Calculated properties

* Al4EuO12Pr3 (C2): r2SCAN net moment μ_net not counting the praseodymium 4f electrons 6 μB per formula unit, μ0M excluding Pr 4f moments 0.33 T